DFT results

Crystal & Symmetry & Case & Theory & Remark & Result & lab value \\
\hline
ZrRhIn & Pnma & - & r2SCAN & - & unscreened plasma energy of free electrons 3.07 eV; least unscreened plasma energy over polarisations 2.60 eV; lowest plasmon 13.93 eV; sunlight absorbed by an opaque piece 43 %; daylight through a 10 nm film 22 %; width of hyperbolic range 0.00 eV & - \\
chalcopyrite silver indium ditelluride & - & valence-band holes & r²SCAN with spin–orbit coupling & The undoped crystal's own electrons and holes change the coefficient by 10 μV/K or more up to 10¹⁸ per cm³ at 600 K and up to 10¹⁹ at 900 K, and the second set's often at heavier doping and lower temperature too. Those values, of which some even have their sign reversed, hang on the gap, and on giving electrons and holes the same relaxation time. r2SCAN usually makes a gap too narrow. HSE06 gives these bands a gap of 0.79 eV & Seebeck coefficient at 900 K (doping 1e+18 per cm³) -62 μV/K; Seebeck coefficient at 900 K (doping 1e+19 per cm³) 359 μV/K; Seebeck coefficient at 900 K (doping 1e+20 per cm³) 226 μV/K; Seebeck coefficient at 900 K (doping 1e+21 per cm³) 90 μV/K & - \\
Ti$_{3}$IrGa$_{2}$ & C2/c & - & r2SCAN & - & states at Fermi level with spin-orbit coupling 0.70 per eV per atom & - \\
RbCoNp$_{2}$S$_{4}$ & Cmcm & - & r2SCAN & - & magnetic moment 0.75 μB/atom & - \\
Sr$_{2}$La$_{2}$MgMnO$_{8}$ & Pmm2 & - & HSE06 & - & sizes of the largest moments within atomic spheres (Mn) 2.57 μB & - \\
vanadium(III) oxyfluoride & P2$_{1}$2$_{1}$2$_{1}$ & - & r²SCAN+U & - & density 4.74 g/cm³; energy above competing phases 115 meV/atom & VOF (rutile, P42/mnm): density = 4.46 g/cm³ (directly observed density) \\
Cs$_{3}$NaBe$_{2}$Cl$_{8}$ & P-3m1 & - & r²SCAN+rVV10 & - & electron effective mass 0.41 m_e & - \\
monoclinic Cs3AlGe2O7 & #15 & (061) surface plane, top layer a half layer of O, then AlO (out of CsAlGe2O2), Cs, CsGe2O (out of CsAlGe2O2), a half layer of O and CsO, from the bulk band edges & HSE06 & - & surface electron affinity 1.09 eV & - \\
C8H10Li4O13 & C2221 & - & r²SCAN+rVV10 & - & electron mass (along b) 3.3 m_e; electron mass (along c) 3.6 m_e; electron mass (along a) 5.8 m_e & - \\
PZT 20/80 & Cmm2 & vacant O site (VO), site 2b at 0 0.5 0.89, in the growth that favours it most & r²SCAN with HSE06 band edges & further charges may be stable & formation energy with Fermi level at valence band top (charge +2) -1.79 eV; formation energy with Fermi level at valence band top (charge +1) 0.73 eV & - \\
Ni$_{4}$CuSi & C2/m & - & r2SCAN & - & interband ε2 (3 eV) 10; interband ε2 (5 eV) 5.8 & - \\
DyCuSn & P6$_{3}$/mmc & - & r2SCAN & - & formation energy -0.63 eV/atom & - \\